formula; symmetry; theory; result
tetragonal SrIr2Sb2; P4/nmm; r2SCAN; "unit cell volume (Z = 2) 221.3 Å³; volume per atom 22.13 Å³"
AlH3; R-3c; PET-OMat-S (machine-learned potential); "cell volume V (hexagonal axes, 24 atoms) 209.6 Å³; volume per atom 8.735 Å³"
rhombohedral YKSTe; R3m; optPBE-vdW; "unit-cell volume (hexagonal axes) 373.1 Å³; number of atoms in the cell 12; volume per atom 31.10 Å³"
orthorhombic SrCaGe; Pnma; r2SCAN+rVV10; "unit-cell volume (Z = 4) 361.3 Å³; volume per atom 30.11 Å³"
trigonal BaSrHgAs2; P3m1; PBE; volume of the conventional unit cell (5 atoms) 161.8 Å³
trigonal NiAsTe; P3m1; r2SCAN+rVV10; conventional cell volume (3 atoms) 58.99 Å³
trigonal SrMgPCl; P3m1; PBEsol; "conventional cell volume 105.0 Å³; number of formula units Z 1; volume per atom 26.24 Å³"
tetragonal CaSrZr2O6; P4/mmm; r2SCAN; "cell volume 140.8 Å³; number of atoms in the cell 10"